| crystal | symmetry | method | result |
|---|---|---|---|
| Ti2ON2 | Iba2 | r2SCANh | unit cell volume (80 atoms) 831.2 Å³ |
| orthorhombic CdPb$_2$SSe$_2$ | Cmc2$_1$, No. 36 | PBEsol | cell volume (Z = 4) 643.9 Å³ |